Calculated properties

Ti5CuSb2 (I4/mcm)
functional: r²SCAN
Ti c-axis RMS displacement at 298 K: 0.082 Å
square root of the mean-square displacement (MSD) of Ti along an axis normal to c at 298 K: 0.080 Å
Cu c-axis RMS displacement at 298 K: 0.075 Å
square root of the mean-square displacement (MSD) of Cu along an axis normal to c at 298 K: 0.087 Å
Sb c-axis RMS displacement at 298 K: 0.083 Å
square root of the mean-square displacement (MSD) of Sb along an axis normal to c at 298 K: 0.068 Å

α-Y2Si2O7
functional: r²SCAN
RMS atomic displacement (O, a axis, 298 K): 0.086 Å
u_rms(O) along b at 298 K: 0.083 Å
O c-axis RMS displacement at 298 K: 0.087 Å

AlMoO4 (Cmmm)
functional: r2SCAN+U
RMS atomic displacement (Al, a axis, 298 K): 0.064 Å
u_rms(Al) along b at 298 K: 0.059 Å
Al c-axis RMS displacement at 298 K: 0.060 Å
RMS atomic displacement (Mo, a axis, 298 K): 0.049 Å
u_rms(Mo) along b at 298 K: 0.055 Å
Mo c-axis RMS displacement at 298 K: 0.062 Å

Ba7Ge(BO3)6 (R-3)
functional: r²SCAN
O c-axis RMS displacement at 298 K: 0.100 Å
square root of the mean-square displacement (MSD) of O along an axis normal to c at 298 K: 0.106 Å

Er3Al2 (P4_2/mnm)
functional: r²SCAN
Er c-axis RMS displacement at 298 K: 0.092 Å
square root of the mean-square displacement (MSD) of Er along an axis normal to c at 298 K: 0.093 Å
Al c-axis RMS displacement at 298 K: 0.098 Å
square root of the mean-square displacement (MSD) of Al along an axis normal to c at 298 K: 0.090 Å

CuSnIrS4 (Imma)
functional: r²SCAN
RMS atomic displacement (Cu, a axis, 298 K): 0.125 Å
u_rms(Cu) along b at 298 K: 0.099 Å
Cu c-axis RMS displacement at 298 K: 0.108 Å
RMS atomic displacement (Sn, a axis, 298 K): 0.075 Å
u_rms(Sn) along b at 298 K: 0.083 Å
Sn c-axis RMS displacement at 298 K: 0.074 Å

C10H8CdN2O2S2 (P2_1/c)
functional: r2SCAN+rVV10
RMS atomic displacement (N, a axis, 298 K): 0.126 Å
u_rms(N) along b at 298 K: 0.134 Å
N c-axis RMS displacement at 298 K: 0.126 Å
RMS atomic displacement (H, a axis, 298 K): 0.191 Å
u_rms(H) along b at 298 K: 0.230 Å
H c-axis RMS displacement at 298 K: 0.201 Å

Li2CdSiS4 (Pmn21)
functional: r²SCAN
RMS atomic displacement (Li, a axis, 298 K): 0.141 Å
u_rms(Li) along b at 298 K: 0.142 Å
Li c-axis RMS displacement at 298 K: 0.147 Å
RMS atomic displacement (Cd, a axis, 298 K): 0.124 Å
u_rms(Cd) along b at 298 K: 0.133 Å
Cd c-axis RMS displacement at 298 K: 0.128 Å

MgV2O5 (Cmcm)
functional: r2SCAN+U
RMS atomic displacement (Mg, a axis, 298 K): 0.077 Å
u_rms(Mg) along b at 298 K: 0.082 Å
Mg c-axis RMS displacement at 298 K: 0.097 Å
RMS atomic displacement (V, a axis, 298 K): 0.070 Å
u_rms(V) along b at 298 K: 0.077 Å
V c-axis RMS displacement at 298 K: 0.062 Å

Cu4CrSe4 (I-42m)
functional: r²SCAN
Cu c-axis RMS displacement at 298 K: 0.123 Å
square root of the mean-square displacement (MSD) of Cu along an axis normal to c at 298 K: 0.125 Å
Cr c-axis RMS displacement at 298 K: 0.090 Å
square root of the mean-square displacement (MSD) of Cr along an axis normal to c at 298 K: 0.093 Å
Se c-axis RMS displacement at 298 K: 0.105 Å
square root of the mean-square displacement (MSD) of Se along an axis normal to c at 298 K: 0.105 Å

Mn2(AsO4)(OH) (Pnnm)
functional: r2SCAN+U
RMS atomic displacement (As, a axis, 298 K): 0.082 Å
u_rms(As) along b at 298 K: 0.071 Å
As c-axis RMS displacement at 298 K: 0.082 Å
RMS atomic displacement (O, a axis, 298 K): 0.108 Å
u_rms(O) along b at 298 K: 0.103 Å
O c-axis RMS displacement at 298 K: 0.116 Å

Zr4CuP (P4/mcc)
functional: r²SCAN
Zr c-axis RMS displacement at 298 K: 0.074 Å
square root of the mean-square displacement (MSD) of Zr along an axis normal to c at 298 K: 0.074 Å
Cu c-axis RMS displacement at 298 K: 0.086 Å
square root of the mean-square displacement (MSD) of Cu along an axis normal to c at 298 K: 0.081 Å
P c-axis RMS displacement at 298 K: 0.097 Å
square root of the mean-square displacement (MSD) of P along an axis normal to c at 298 K: 0.073 Å

InMo3Se3 (P6_3/m)
functional: r²SCAN
In c-axis RMS displacement at 298 K: 0.240 Å
square root of the mean-square displacement (MSD) of In along an axis normal to c at 298 K: 0.242 Å
Mo c-axis RMS displacement at 298 K: 0.063 Å
square root of the mean-square displacement (MSD) of Mo along an axis normal to c at 298 K: 0.090 Å
Se c-axis RMS displacement at 298 K: 0.091 Å
square root of the mean-square displacement (MSD) of Se along an axis normal to c at 298 K: 0.112 Å

Ba2Mn2Bi2O (P63/mmc)
functional: r2SCAN+rVV10
O c-axis RMS displacement at 298 K: 0.093 Å
square root of the mean-square displacement (MSD) of O along an axis normal to c at 298 K: 0.115 Å

Zr3Rh4 (R-3)
functional: r²SCAN
Zr c-axis RMS displacement at 298 K: 0.101 Å
square root of the mean-square displacement (MSD) of Zr along an axis normal to c at 298 K: 0.087 Å
Rh c-axis RMS displacement at 298 K: 0.101 Å
square root of the mean-square displacement (MSD) of Rh along an axis normal to c at 298 K: 0.097 Å

rhombohedral BiI3
functional: r2SCAN+rVV10
Bi c-axis RMS displacement at 298 K: 0.169 Å
I c-axis RMS displacement at 298 K: 0.175 Å

HfNi4P2 (P4_2/mnm)
functional: r²SCAN
Hf c-axis RMS displacement at 298 K: 0.065 Å
square root of the mean-square displacement (MSD) of Hf along an axis normal to c at 298 K: 0.068 Å
Ni c-axis RMS displacement at 298 K: 0.070 Å
square root of the mean-square displacement (MSD) of Ni along an axis normal to c at 298 K: 0.072 Å
P c-axis RMS displacement at 298 K: 0.060 Å
square root of the mean-square displacement (MSD) of P along an axis normal to c at 298 K: 0.068 Å

CaPdAsO6 (P312)
functional: r²SCAN
O c-axis RMS displacement at 298 K: 0.090 Å
square root of the mean-square displacement (MSD) of O along an axis normal to c at 298 K: 0.082 Å

Pd3P2Se6S2 (P-3m1)
functional: r2SCAN+rVV10
Pd c-axis RMS displacement at 298 K: 0.123 Å
square root of the mean-square displacement (MSD) of Pd along an axis normal to c at 298 K: 0.120 Å
P c-axis RMS displacement at 298 K: 0.111 Å
square root of the mean-square displacement (MSD) of P along an axis normal to c at 298 K: 0.130 Å
Se c-axis RMS displacement at 298 K: 0.135 Å
square root of the mean-square displacement (MSD) of Se along an axis normal to c at 298 K: 0.124 Å

Sc2Ti4O9 (Cc)
functional: r2SCAN+U
RMS atomic displacement (Sc, a axis, 298 K): 0.065 Å
u_rms(Sc) along b at 298 K: 0.065 Å
Sc c-axis RMS displacement at 298 K: 0.065 Å
RMS atomic displacement (Ti, a axis, 298 K): 0.063 Å
u_rms(Ti) along b at 298 K: 0.063 Å
Ti c-axis RMS displacement at 298 K: 0.065 Å

ordered CuIn0.5Ga0.5Te2 (I-4)
functional: r2SCAN+rVV10
Te c-axis RMS displacement at 298 K: 0.106 Å
square root of the mean-square displacement (MSD) of Te along an axis normal to c at 298 K: 0.106 Å

stannite CuZn2InS4 (I-42m)
functional: r²SCAN
S c-axis RMS displacement at 298 K: 0.094 Å
square root of the mean-square displacement (MSD) of S along an axis normal to c at 298 K: 0.093 Å

Sr2Sb2O5 (Pnma)
functional: r²SCAN
RMS atomic displacement (O, a axis, 298 K): 0.117 Å
u_rms(O) along b at 298 K: 0.103 Å
O c-axis RMS displacement at 298 K: 0.108 Å

Ba3Sc2H2O5 (I4/mmm)
functional: r²SCAN
Ba c-axis RMS displacement at 298 K: 0.089 Å
square root of the mean-square displacement (MSD) of Ba along an axis normal to c at 298 K: 0.086 Å
Sc c-axis RMS displacement at 298 K: 0.077 Å
square root of the mean-square displacement (MSD) of Sc along an axis normal to c at 298 K: 0.066 Å
O c-axis RMS displacement at 298 K: 0.109 Å
square root of the mean-square displacement (MSD) of O along an axis normal to c at 298 K: 0.089 Å